Simulation summary

[MACE-MPA-0 (machine-learned potential)] tetragonal La₂YNi₂B₂N₃(100) surface (No. 139), slab thickness = 7.3 Å: surface energy = 1.33 J/m²
[r²SCAN] ZrF4 (P21/c), (110) surface, ending in half a plane of F over F, half a plane of F and F: surface energy = 0.45 J/m²
[r2SCAN+rVV10] ReO3-type ScF₃(100) surface: surface energy = 0.74 J/m²
[r²SCAN] TaV2N (C2/m), (010) surface, 8.7 Å film: surface energy = 2.42 J/m²
[GGA-PBEsol] monoclinic La₄Au₉Ga₂₄(001) surface (No. 12): surface energy = 0.78 J/m²
[r²SCAN] hcp Co (P63/mmc), (10-11) surface: surface energy = 2.46 J/m² [experiment: Co (β (HCP), P63/mmc): mean surface energy = 2.1 J/m²]
[r²SCAN] monoclinic Na₅LiB₆O₁₂(103̄) surface (No. 5): surface energy = 0.36 J/m²
[r2SCAN+rVV10] rhombohedral Mg₂Ni₃Si(101̄4) surface (No. 166), spin-unpolarized: surface energy = 2.18 J/m²
[GGA-PBEsol] orthorhombic SrInSn₄(110) surface (No. 65): surface energy = 0.46 J/m²
[r2SCAN+rVV10] BaAu2Bi2 (P21/m), (103) surface (remark: perhaps lowered by a distortion): surface energy = 0.66 J/m²
[r²SCAN] MgAl2O4 (P21/m), (101) surface: surface energy = 1.01 J/m² [experiment: MgAl2O4 (spinel, Fd-3m): mean surface energy = 1.8 J/m² (surface enthalpy, average over faces, derived indirectly, oxide melt solution calorimetry)]
[PET-MAD-S 1.6+D3(BJ) (machine-learned potential)] orthorhombic Ba₂CdAsBi(100) surface (No. 36), slab thickness = 4.7 Å: surface energy = 0.67 J/m²
[r²SCAN] calcite-type InBO3 (R-3c), (10-14) surface, ending in O over InBO: surface energy = 0.92 J/m²
[r²SCAN] orthorhombic V₇Ru₅(010) surface (No. 65), slab thickness = 6.3 Å: surface energy = 2.66 J/m²
[r2SCAN+rVV10] monoclinic In₂WO₄(111) surface (No. 5): surface energy = 0.24 J/m²
[r2SCAN+rVV10] monoclinic LaAsP₄(100) surface (No. 11): surface energy = 0.72 J/m²
[r²SCAN] cubic Ca₂C₃(321) surface (No. 220) (remark: perhaps lowered by a distortion): surface energy = 0.81 J/m²
[HSEsol] orthorhombic ZrRh₂(100) surface (No. 62), slab thickness = 5.5 Å (remark: doubtful: it includes the strain energy of another functional's geometry): surface energy = 2.39 J/m²
[r²SCAN] tetragonal NdFe₄B₄(100) surface (No. 86): surface energy = 2.06 J/m²
[r²SCAN] CrB-type HfAl (Cmcm), (041) surface: surface energy = 1.99 J/m²
[r2SCAN+rVV10] rhombohedral Sr₃ErRhO₆(112̄0) surface (No. 167): surface energy = 1.18 J/m²
[r²SCAN] rhombohedral BaIrF₆(145̄0) surface (No. 148), F (out of BaIrF₂) termination above a half-occupied layer of F, a half-occupied layer of F, BaIrF (out of BaIrF₂) and 2 F: surface energy = 0.32 J/m²
[r²SCAN] orthorhombic Ta₂₀Os₇Au₃(011) surface (No. 38): surface energy = 2.63 J/m²
[vdW-DF-cx] monoclinic Pd₅Te(110) surface (No. 12), slab thickness = 9.2 Å (remark: doubtful: it includes the strain energy of another functional's geometry): surface energy = 1.42 J/m²